compound & symmetry & functional & result \\
\hline
P-3m1 Rb2PtC2(10-10) on Ia-3 Dy2O3(110) & - & r²SCAN+rVV10 & work of separation (WoS) 0.865 J m⁻²; smallest cross-interface atomic separation 2.63 angstrom; interfacial dipole -1.75 eV \\
tetragonal Ca₄Sb₂O (001)/orthorhombic Si₂CN₄ (100) interface & - & r²SCAN+rVV10 & work of separation (WoS) 0.978 J m⁻²; smallest cross-interface atomic separation 2.27 angstrom; interfacial dipole -1.47 eV \\
CdMgS (Cd fraction 0.6875)/HgMgS (Hg fraction 0.25) heterostructure grown on MgS₀.₅₆₂₅Se₀.₄₃₇₅(001) & - & HSE06+SOC & conduction band step from Cd₀.₆₈₇₅Mg₀.₃₁₂₅S to Hg₀.₂₅Mg₀.₇₅S 0.096 eV; valence band step from Hg₀.₂₅Mg₀.₇₅S to Cd₀.₆₈₇₅Mg₀.₃₁₂₅S 0.054 eV; theoretical band gap of Cd₀.₆₈₇₅Mg₀.₃₁₂₅S 2.708 eV; theoretical band gap of Hg₀.₂₅Mg₀.₇₅S 2.858 eV \\
RbLiTiF₆ (rubidium lithium titanium fluoride) & #149 & G0W0+BSE & binding energy E_b of the lowest-energy direct exciton 3.973 eV; lowest bright exciton energy 6.496 eV; n(589 nm) with excitonic effects 1.461 \\